DFT results

formula; space group; method; remark; result
4H-silicon carbide; -; PBEsol; -; "cell volume 83.88 Å³; number of formula units Z 4"
LaAuZnGa2; I-4m2; PET-OMat-S (machine-learned potential); -; "cell volume 206.6 Å³; number of atoms in the cell 10; volume per atom 20.66 Å³"
CaMgCo2Si2; P-3m1, #164; PBEsol; -; "cell volume 94.57 Å³; number of atoms in the cell 6"
MnGeSeTe; R3m; PBE; not the ground state; "cell volume (hexagonal axes) 289.7 Å³; number of formula units Z 3"
Cu3Au-type MnNi3; -; optB88-vdW; -; "cell volume 44.92 Å³; number of atoms in the cell 4"
NbSn3; P4_2/mnm, #136; PBEsol; -; "cell volume 400.2 Å³; number of formula units Z 4"
LaNiO2; P4/mmm, #123; PBEsol; doubtful; cell volume (Z = 1) 50.57 Å³
Ag2CdSnSe2Te2; C2; r²SCAN; -; "cell volume 493.3 Å³; number of formula units Z 2; volume per atom 30.83 Å³"
In4SnSb2Se; Fmm2, #42; PBEsol; -; "cell volume (32 atoms) 1077 Å³; volume per atom 33.66 Å³"
Ag2Nb(S2)(P2S6); Pnma, #62; MS2; -; "cell volume (Z = 8) 2245 Å³; volume per atom 21.59 Å³"
SrN (strontium mononitride); C2/m, #12; HSE06; -; "cell volume 347.9 Å³; number of formula units Z 8"
Pt3Sb; I4/mmm; r²SCAN; -; cell volume (16 atoms) 269.0 Å³
CdAlSbS; Cc, #9; r2SCAN+rVV10; -; "cell volume (Z = 4) 423.7 Å³; volume per atom 26.48 Å³"
orthorhombic magnesium silicon nitride; -; vdW-DF-cx; -; cell volume (Z = 4) 174.3 Å³
Na2Sb2O3Se; Imm2; MACE-MPA-0 (machine-learned potential); -; "cell volume 323.6 Å³; number of atoms in the cell 16"
Al7Sb5Te3; R3m, #160; r2SCAN+rVV10; -; cell volume (hexagonal axes, Z = 3) 1349 Å³
HfZrTi2S8; Pmm2, #25; PBEsol; -; "cell volume (12 atoms) 266.2 Å³; volume per atom 22.18 Å³"
CaCuZn2Al4; P4/mmm; r²SCAN; -; cell volume (Z = 1) 141.8 Å³
CaAlC; R-3m, #166; r2SCAN+rVV10; -; "cell volume (hexagonal axes) 301.1 Å³; number of atoms in the cell 18"
trigonal Te; P3121; r2SCAN+rVV10+SOC; -; cell volume (3 atoms) 103.2 Å³
Fe4CoAl2; R3m, #160; r²SCAN; -; "cell volume (hexagonal axes) 500.6 Å³; number of formula units Z 6"
MoAlGe; Fmm2, #42; r2SCAN+rVV10; -; cell volume (Z = 4) 179.0 Å³
In2Al2PAs3; Fmm2, #42; MACE-MPA-0 (machine-learned potential); -; cell volume (32 atoms) 816.8 Å³
Ni2CrS4; Imma, #74; r2SCAN+rVV10; -; cell volume (28 atoms) 439.0 Å³